At the optB86b-vdW level, ordered Mg$_{0.5}$Zn$_{0.5}$S$_{0.75}$Te$_{0.25}$ (space group Amm2) shows an electron effective mass m* of 0.19 m0.
At the r²SCAN+rVV10 level, calcium neptunate (space group C2/m) shows a phonon mean free path at 50% cumulative lattice thermal conductivity at room temperature (BTE, r2SCAN) of 26.5 nm and a relative weight of four-phonon processes in the scattering of heat-conducting phonons at room temperature (r2SCAN Boltzmann transport) of 3.5 %.
At the r²SCAN with HSE06 band edges level, N$_{\mathrm{O}}$ in yavapaiite-type BaGe(PO$_4$)$_2$ (space group C2/m) (8j site at (0.02, 0.25, 0.32), most favorable growth conditions for the defect) (remark: further charges may be stable) shows a defect formation energy of the 0 charge state for E$_F$ at the valence band edge of 2.71 eV and a defect formation energy of the -1 charge state for E$_F$ at the valence band edge of 5.43 eV.
At the r²SCAN+U and HSE06 level, MnSnF$_6$ (space group R$\bar{3}$) shows a strongest infrared line wavenumber of 550 1/cm, an IR intensity of the most intense mode of 706 km/mol, a total IR intensity of 1882 km/mol and a highest polar longitudinal optical phonon frequency of 634 1/cm.
At the HSE06 level, Ta substituting for Zr in ZrWO4 (space group I41/amd) (1 in 4) (remark: doubtful: it includes the strain energy of another functional's geometry) shows a substitution energy of 3.3 eV.
At the PBEsol + SOC level, Sc3Zr3IrTe2 (space group P-62m) shows an rms Fermi velocity √⟨v_F²⟩ of 0.29 ×10⁶ m/s, a ħω_ln of 11 meV, a root-mean-square phonon energy ħω_2 weighted by electron–phonon coupling of 16 meV, an Eliashberg function moment 2∫ω α²F(ω) dω of 120 meV², a phonon energy at 50% of the integrated e-ph coupling strength λ of 14 meV and a highest phonon energy ħω_max of 28 meV.
At the r²SCAN+rVV10 level, I4/m Ti5Te4(110) on Ia-3 Gd2O3(110) (remark: this method failed a lab check: work of separation) shows an ideal work of separation of 1.09 J m-2.
According to r²SCAN, Ba2IrZnN (space group P4/mmm) (remark: without LO-TO splitting) has a top zone-centre optical mode of 791 1/cm.